DFT results

With PBEsol, we obtain for BaPtSi (P213) a volume of the unit cell of 292.0 Å³ and a number of formula units Z of 4.

With r²SCAN, we obtain for BiAu5Ag6 (Cmmm) a volume of the unit cell (Z = 2) of 441.4 Å³.

Calculations on Lu4S3O4 (Amm2) with MACE-MPA-0+D3(BJ) (machine-learned potential) yield a volume of the unit cell of 340.6 Å³, a number of formula units Z of 2 and a volume per atom of 15.48 Å³.

Calculations on Hg4PbS4Se (R3m) with PBEsol yield a volume of the unit cell (hexagonal axes) of 824.6 Å³, a number of formula units Z of 3 and a volume per atom of 27.49 Å³.

Calculations on BaIn2As2 (P63/mmc) with r2SCAN+rVV10 yield a volume of the unit cell (Z = 2) of 298.5 Å³.

With r²SCAN, we obtain for GaNi (P6/mmm) a volume of the unit cell (Z = 3) of 83.22 Å³ and a volume per atom of 13.87 Å³.

Calculations on monoclinic BiBaO3 (C2/m) with vdW-DF2 yield a volume of the unit cell of 368.8 Å³, a number of formula units Z of 4 and a volume per atom of 18.44 Å³.

Calculations on GaAlB2Sb4 (Cm) with AM05 yield a volume of the unit cell of 373.0 Å³ and a number of formula units Z of 2.

With r²SCAN, we obtain for LaAgSi2 (P21/m) a volume of the unit cell (Z = 2) of 167.2 Å³ and a volume per atom of 20.90 Å³.

With r²SCAN, we obtain for GdCsO2 (P63/mmc) a volume of the unit cell of 152.7 Å³ and a number of atoms in the cell of 8.

With HSE06, we obtain for Hg3Mg5S7Se (P3m1) a volume of the unit cell of 389.8 Å³ and a number of formula units Z of 1.

With PBE, we obtain for Ni6HoGe4Si2 (P6/mmm) a volume of the unit cell of 176.0 Å³ and a number of formula units Z of 1.

With PBEsol, we obtain for NiPt4Fe5 (Pmmm) a volume of the unit cell (10 atoms) of 129.5 Å³.

Calculations on Pb2Se3S (Fmm2) with TPSS yield a volume of the unit cell of 629.6 Å³, a number of formula units Z of 4 and a volume per atom of 26.23 Å³.

With LDA, we obtain for BiRbS2 (R-3m) a volume of the unit cell (hexagonal axes) of 330.6 Å³, a number of formula units Z of 3 and a volume per atom of 27.55 Å³.

With SevenNet-l3i5 (machine-learned potential), we obtain for orthorhombic RuB2 a volume of the unit cell (Z = 2) of 54.58 Å³.

Calculations on AlScSb2 (P4/mmm) with PBEsol yield a volume of the unit cell (4 atoms) of 96.93 Å³.

Calculations on NiB (Pnma) with PBEsol yield a volume of the unit cell (Z = 4) of 62.92 Å³.

Calculations on ZnHgSeTe (Pmm2) with LDA yield a volume of the unit cell of 110.3 Å³, a number of atoms in the cell of 4 and a volume per atom of 27.57 Å³.

With PBEsol, we obtain for SrB2SiO6 (R-3) a volume of the unit cell (hexagonal axes, 30 atoms) of 304.4 Å³.

Calculations on SnCd2S2Te (I4/mmm) with r²SCAN yield a volume of the unit cell (12 atoms) of 295.9 Å³.

With rev-vdW-DF2, we obtain for HfPtSe4 (P2/m) a volume of the unit cell of 142.2 Å³ and a number of atoms in the cell of 6.

With r2SCAN+rVV10, we obtain for Ni2PtGe4 (R-3m) a volume of the unit cell (hexagonal axes, 21 atoms) of 317.2 Å³ and a volume per atom of 15.10 Å³.

Calculations on BiTe2 (P-3m1) with r²SCAN yield a volume of the unit cell (Z = 1) of 101.7 Å³.